* PaFeCoH6 in P-6m2: r2SCAN meta-GGA E above hull 73 meV per atom, E_coh 3.51 eV/atom, density of states at the Fermi energy 0.40 per eV per atom, γ_band 8.37 mJ/(mol K²), ρ_calc 8.69 g/cc, formation enthalpy with spin-orbit coupling -0.206 eV/atom
* Ca2Pt3Sb in No. 166: r2SCAN meta-GGA E above hull 81 meV per atom, E_coh 4.93 eV/atom, density of states at the Fermi energy 0.35 per eV per atom, γ_band 4.98 mJ/(mol K²), ρ_calc 10.95 g/cc, formation enthalpy with spin-orbit coupling -0.943 eV/atom